monoclinic Li$_{2}$Ga$_{2}$SSe$_{3}$ [C2] by HSEsol -> volume of the unit cell (16 atoms) 350.1 Å³
Y2ZnAs [Amm2] by r2SCAN -> volume of the conventional unit cell (8 atoms) 182.1 Å³
tetragonal MoMnPt$_{6}$ [P4/mmm] by r2SCAN -> volume of the conventional unit cell (8 atoms) 121.3 Å³, volume per atom 15.16 Å³
tetragonal hafnium fluoride [I4/mmm] by r²SCAN+rVV10 -> volume of the unit cell (Z = 2) 128.7 Å³